Compound & Symmetry & Functional & Result \\
\hline
LiSr$_3$IrO$_6$ & #15 & r²SCAN & hole effective mass along b 7.0 mₑ; hole effective mass at 23° from the normal to the ab plane 14 mₑ; effective hole mass 12° away from the [10$\bar{1}$] direction 40 mₑ \\
K2AuH & Cmcm & r2SCAN+rVV10 & effective mass of holes in the a direction 0.51 mₑ; c-axis hole effective mass 2.7 mₑ; hole effective mass along b 8.2 mₑ \\
RbClO$_2$ & #63 & r²SCAN & effective mass of holes in the a direction 1.8 mₑ; hole effective mass along b 2.2 mₑ; c-axis hole effective mass 2.8 mₑ \\
Sr$_3$GeO$_5$ & #140 & r²SCAN & m$_h$* (ab plane) 1.3 mₑ; c-axis hole effective mass 34 mₑ \\
Ac$_3$Be$_2$CrO$_8$ & #164 & r2SCAN+U & m$_h$* (ab plane) 7.0 mₑ; c-axis hole effective mass 41 mₑ \\
Sr$_3$CaPo$_4$ & #65 & r2SCAN+rVV10 & c-axis hole effective mass 0.58 mₑ; hole effective mass along b 0.58 mₑ; effective mass of holes in the a direction 0.59 mₑ \\
Rb2GaAs2 & P21/c & r2SCAN+rVV10 & hole effective mass along b 0.86 mₑ; effective hole mass along a direction tilted 12° from the normal to the b–c plane 2.1 mₑ; hole mass 12° off the c-axis 10 mₑ \\
AgV$_2$(P$_2$O$_7$)$_2$ & #2 & r2SCAN+U & effective hole mass 9° away from the [111] direction 2.1 mₑ; hole effective mass at 5° from the a axis 5.5 mₑ \\
RbAuBr$_2$Cl$_2$ & #15 & r2SCAN+rVV10 & hole effective mass along b 0.89 mₑ; c-axis hole effective mass 2.6 mₑ; effective hole mass m$_h$ along the reciprocal axis a* 30 mₑ \\
Na$_4$Ge$_2$S$_5$ & #2 & r²SCAN & effective mass of holes at 14° to the b-axis 1.1 mₑ; effective hole mass along a direction tilted 21° from the normal to the b–c plane 7.5 mₑ; hole effective mass at 2° from the normal to the ab plane 24 mₑ \\
Ba$_2$DyNpO$_6$ & #12 & r²SCAN & hole mass 11° off the c-axis 4.5 mₑ; effective hole mass along a direction tilted 11° from the normal to the b–c plane 23 mₑ; hole effective mass along b 40 mₑ \\
BaLaBiO$_4$ & #74 & r²SCAN & c-axis hole effective mass 1.0 mₑ; effective mass of holes in the a direction 1.4 mₑ; hole effective mass along b 1.6 mₑ \\
Cl8 Co2 Na1 Rb3 & P$\bar{3}$m1, trigonal & r2SCAN+U+rVV10 & m$_h$* (ab plane) 19 mₑ; c-axis hole effective mass 50 mₑ \\
TlHfPS$_5$ & #2 & r2SCAN+rVV10 & effective hole mass 17° away from the [1$\bar{1}$$\bar{1}$] direction 1.1 mₑ; effective hole mass 24° away from the [110] direction 2.5 mₑ; effective hole mass 14° away from the [1$\bar{1}$1] direction 4.1 mₑ \\
C$_{17}$H$_{17}$N$_3$Zn & #15 & r2SCAN+rVV10 & effective hole mass along a direction tilted 5° from the normal to the b–c plane 32 mₑ \\
Rb2CoS2 & Ibam & r2SCAN+rVV10 & c-axis hole effective mass 1.3 mₑ \\